Simulation summary

* SrSe₂ (space group Pnnm): GGA-PBEsol cell volume (Z = 2) 194.3 Å³
* BaCu₂P₂ (space group I4/mmm): r²SCAN cell volume (Z = 2) 192.4 Å³
* Hf₄ZnInN₂ (space group P-6m2): HSE cell volume (8 atoms) 129.8 Å³
* Sr₃Ga₂N₄ (space group C2/c): r²SCAN cell volume 563.4 Å³, number of atoms in the cell 36
* Rb₃SrCd₂Br₉ (space group P-3m1): r2SCAN+rVV10 cell volume 528.6 Å³, number of formula units Z 1
* CaMgGa₂ (space group Fm-3m): MS2 cell volume 338.7 Å³, number of formula units Z 4
* zinc-blende Si₀.₅Ge₀.₅: LDA cell volume (8 atoms) 166.2 Å³
* Cs3FeSe2I2 (space group Immm): r2SCAN+rVV10 cell volume (32 atoms) 1392 Å³
* PtTe (space group P6₃/mmc): vdW-DF-cx cell volume (4 atoms) 88.83 Å³
* TlGaTe₂ (thallium gallium telluride) (space group R-3m): GGA-PBEsol cell volume (hexagonal axes) 336.3 Å³, number of formula units Z 3
* rutile germanium dioxide (space group P4₂/mnm): GGA-PBE cell volume (Z = 2) 58.62 Å³
* ordered Mg₀.₅Cd₀.₅Te₀.₇₅Se₀.₂₅ (space group C2): PET-OMat-S (machine-learned potential) cell volume 536.0 Å³, number of atoms in the cell 16
* HfSnO4 (space group Cmmm): r²SCAN cell volume 147.6 Å³, number of atoms in the cell 12, volume per atom 12.30 Å³
* Au₆In (space group C2/m): r²SCAN cell volume (Z = 2) 252.2 Å³
* Ta₄Co₅ (space group I4/mmm): SevenNet-0 (machine-learned potential) cell volume (Z = 2) 244.5 Å³
* RuAg (space group P4/mmm): GGA-PBEsol cell volume (Z = 1) 29.88 Å³
* CrBe₇Sn₈Sb₁₆ (space group I-4): r²SCAN cell volume 1837 Å³, number of formula units Z 2, volume per atom 28.71 Å³
* ordered LiTa₀.₅Nb₀.₅O₃ (space group R3): PET-OMat-S (machine-learned potential) cell volume (hexagonal axes, 30 atoms) 328.0 Å³
* CdZn4S4Se (space group R3m): PET-OMat-S (machine-learned potential) cell volume (hexagonal axes, 30 atoms) 658.3 Å³
* CsK5Bi2 (space group P3m1): HSE03 cell volume (8 atoms) 384.8 Å³, volume per atom 48.10 Å³
* TiVZn₄ (space group P4/mmm): OFR2 cell volume 83.14 Å³, number of formula units Z 1
* Cs₂Se₃ (space group Cmc2₁): r²SCAN cell volume 783.2 Å³, number of atoms in the cell 20, volume per atom 39.16 Å³
* open-framework silicon (Si24) (space group Cmcm): LAK cell volume (24 atoms) 524.0 Å³
* Ba₃PbF₈ (space group I4/mmm): r²SCAN cell volume (Z = 2) 459.6 Å³
* double perovskite Ba₂LiOsO₆: PET-OMat-S (machine-learned potential) cell volume 551.3 Å³, number of atoms in the cell 40
* LiInSe₂ (lithium indium diselenide) (space group R-3m): TM cell volume (hexagonal axes, 12 atoms) 251.5 Å³
* CoPd₂Pt (space group P4mm): r²SCAN cell volume (4 atoms) 56.52 Å³, volume per atom 14.13 Å³
* TiZnIn₂ (space group P4/mmm): HSE03 cell volume 74.86 Å³, number of formula units Z 1
* BeCdSeTe (space group Pmm2): MACE-MPA-0 (machine-learned potential) cell volume (4 atoms) 103.6 Å³
* ordered GaSe₀.₅S₀.₅ (space group Pmn2₁): MACE-MPA-0 (machine-learned potential) cell volume (8 atoms) 205.2 Å³
* Na2AcLuSe4 (space group P2/m): MACE-MPA-0+D3(BJ) (machine-learned potential) cell volume 209.2 Å³, number of atoms in the cell 8
* Zr₂Co₂Sn (space group Cmmm): r²SCAN cell volume (10 atoms) 174.2 Å³, volume per atom 17.42 Å³